LiFeSe₄O₁₀ (Pnc2, No. 30) / r2SCAN+U / volume: 13.2 Å³/atom
LiInSi2O6 (C2/c), holes / HSE06 + spin-orbit coupling / highest power factor over relaxation time (300 K): 11 ×10¹⁰ W/(m K² s) / highest power factor over relaxation time (600 K): 17 ×10¹⁰ W/(m K² s) / highest power factor over relaxation time (900 K): 19 ×10¹⁰ W/(m K² s)
ZrTi₂V (P4/mmm, No. 123) / r2SCAN / mean Bader basin volume (Zr): 21.8 Å³ / mean Bader basin volume (Ti): 15.6 Å³ / mean Bader basin volume (V): 20.0 Å³
CaMgBiI (R-3m) / r2SCAN shifted to the HSE06 gap + spin-orbit coupling / refractive index at 589 nm (across c): 3.32 / refractive index at 589 nm (along c): 3.10
PuRh₂Si₂ (I4/mmm, No. 139) / r2SCAN / net magnetic moment: 0.00 μB/atom
a-Ca–Zr–Mg–P (59 at.% Ca, 20 at.% Zr, 16 at.% Mg and 5 at.% P) / r2SCAN (remark: a learned potential made the glass; the alloy has partly unmixed; this method failed its lab check) / total thermal conductivity at 300 K: 5.51 W/(m K) / electronic thermal conductivity at 300 K: 5.12 W/(m K) / vibrational thermal conductivity at 300 K: 0.38 W/(m K)
Y3MgN (Pmmm) / r2SCAN / permittivity at 633 nm (ε1): -0.99 / permittivity at 633 nm (ε2): 18
C₁₉H₁₈O (Cc, No. 9) / r2SCAN+rVV10 / field gradient Vzz (O): -18.3 ×10²¹ V/m² / field gradient's asymmetry (O): 0.42 / quadrupole coupling size (O): 11.3 MHz / highest NQR line (O): 3.29 MHz
CuAuSn (I4/mmm, No. 139), biaxial ε∥ = +3%, (001) plane / r2SCAN / strain normal to the (001) plane: -3.200 %
Ge (P43212) / HSE06 / theoretical band gap: 0.94 eV
Hf₂Ni (I4/mcm, No. 140) / r2SCAN / elastic constant (C11): 187 GPa / elastic constant (C12): 164 GPa / elastic constant (C13): 95.1 GPa / elastic constant (C33): 182 GPa / elastic constant (C44): 24.2 GPa / elastic constant (C66): 17.7 GPa
PbGe₃Te₈ (P422, No. 89) / HSE06 / formation energy: 0.04 eV/atom
RuPdGe₂ (P4/mmm, No. 123) / MACE-MPA-0 (machine-learned potential) (remark: without LO-TO splitting) / highest zone-center phonon frequency: 199 cm-1
Pd6GaAl (Cmmm) / r2SCAN / volume: 14.7 Å³/atom
PdGe (P6₃/mmc, No. 194) / r2SCAN / colour CIELAB (L*): 82 / colour CIELAB (a*): -1 / colour CIELAB (b*): 2 / colour CIELAB (C*): 2
AlSb₀.₃₆₄As₀.₆₃₆ (F4̄3m, No. 216), random alloy / r2SCAN+rVV10 / mixing energy: 27.0 meV/atom / interaction parameter: 0.233 eV per shared site / density: 3.96 g/cm³ / volume above Vegard's law: -0.1 %